First-principles data

Cu2MnGe (Cmcm) / DFT-LDA (remark: doubtful: it includes the strain energy of another functional's geometry) / energy of mixing from Mn3Ge and Cu3Ge in the P63/mmc structure 1.805 meV/atom